Simulation summary

## Rb3MnO4 [I-42m]
PET-OMat-S (machine-learned potential) results
cell volume V: 348.8 Å³
number of formula units Z: 2

## SnPtS₃Se [Pm, monoclinic]
r2SCAN+D3(BJ) results
cell volume V: 129.9 Å³
number of atoms in the cell: 6

## TaPt₃ [I4/mmm, tetragonal]
HSEsol results
volume of the conventional unit cell: 243.4 Å³
number of formula units Z: 4
volume per atom: 15.21 Å³

## YCoRuGa₂ [I-4m2, tetragonal]
r2SCAN results
volume of the unit cell: 170.3 Å³
number of formula units Z: 2

## La₇BiO₁₂ [R-3, rhombohedral]
r2SCAN+rVV10 results
volume of the conventional unit cell (hexagonal axes, Z = 3): 1088 Å³

## CaGe2 [I4/mmm]
LDA results
unit cell volume: 125.2 Å³
number of formula units Z: 2
volume per atom: 20.87 Å³

## BaLu₂Ag₃ [P4/mmm, tetragonal]
HSE06 results
unit cell volume (6 atoms): 155.8 Å³

## Ga₂Sn₂Se₅ [Pna2₁, orthorhombic]
r2SCAN results
volume of the unit cell (36 atoms): 990.7 Å³

## Au₂CoSn [F-43m, cubic]
PBEsol results
conventional cell volume: 264.0 Å³
number of atoms in the cell: 16
volume per atom: 16.50 Å³

## ScAsTe [P4/nmm, tetragonal]
PET-OMAD-S (machine-learned potential) results
unit cell volume: 127.8 Å³
number of formula units Z: 2

## InSe (indium monoselenide) [I4/mcm, tetragonal]
MACE-MPA-0 (machine-learned potential) results
cell volume V (Z = 8): 468.8 Å³
volume per atom: 29.30 Å³

## Rh₇Ir₅ [Cmmm, orthorhombic]
r2SCAN results
unit-cell volume: 333.8 Å³
number of atoms in the cell: 24

## Ga₃AlPAs₃ [Pmm2, orthorhombic]
r2SCAN results
cell volume (8 atoms): 177.2 Å³

## RbO3 [P21/c]
PBEsol results
cell volume V: 277.0 Å³
number of formula units Z: 4

## Li₂MgNb₂O₇ [I4/mmm, tetragonal]
MACE-MPA-0 (machine-learned potential) results
unit-cell volume: 292.4 Å³
number of atoms in the cell: 24

## PtAs₂ (platinum diarsenide) [Pa-3, cubic]
SevenNet-l3i5 (machine-learned potential) results
unit-cell volume (12 atoms): 223.1 Å³

## TiFe₂Pb [Fm-3m, cubic]
BEEF-vdW results
unit cell volume (Z = 4): 233.4 Å³
volume per atom: 14.59 Å³

## CaRh₃Si₂ [P6/mmm, hexagonal]
PET-MAD-S 1.6 (machine-learned potential) results
volume of the unit cell (Z = 1): 96.46 Å³

## MgScZr [I4mm]
PET-MAD-S 1.6 (machine-learned potential) results
unit cell volume: 141.1 Å³
number of formula units Z: 2

## SnGe₈Si [Cm, monoclinic]
PBEsol results
unit cell volume (20 atoms): 471.2 Å³

## Cd₂Sb₂O₇ (cadmium pyroantimonate) [C2/m, monoclinic]
HSE06 results
conventional cell volume (Z = 2): 346.3 Å³

## La₃Ga₂Sn₃ [Cmcm, orthorhombic]
r2SCAN results
unit cell volume (32 atoms): 879.0 Å³

## CaMgO₂ (calcium magnesium oxide) [Pnma, orthorhombic]
r2SCAN results
volume of the conventional unit cell: 188.2 Å³
number of atoms in the cell: 16

## MgPt [P2₁3, cubic]
r2SCAN results
unit cell volume (8 atoms): 128.2 Å³

## Cs3ScSe3 [P21/c]
r2SCAN results
volume of the unit cell: 1147 Å³
number of formula units Z: 4

## MgZnGaAl₂ [I4mm, tetragonal]
r2SCAN results
unit-cell volume (10 atoms): 179.8 Å³
volume per atom: 17.98 Å³

## SrZnOS (strontium zinc oxysulfide) [P6₃mc, hexagonal]
r2SCAN results
conventional cell volume: 153.4 Å³
number of formula units Z: 2

## MnRe₃Ni₈In₄ [Pm-3m, cubic]
PBE results
volume of the conventional unit cell: 226.2 Å³
number of formula units Z: 1

## CsKInBi [R3m, rhombohedral]
LDA results
conventional cell volume (hexagonal axes): 470.1 Å³
number of atoms in the cell: 12

## CaRhSi₅ [P4/mmm, tetragonal]
HSE06 results
volume of the conventional unit cell (Z = 1): 115.7 Å³

## chalcopyrite zinc germanium arsenide
vdW-DF3-opt2 results
conventional cell volume: 367.2 Å³
number of atoms in the cell: 16
volume per atom: 22.95 Å³

## NbO [Pm-3m]
r2SCAN results
unit-cell volume: 75.00 Å³
number of atoms in the cell: 6
volume per atom: 12.50 Å³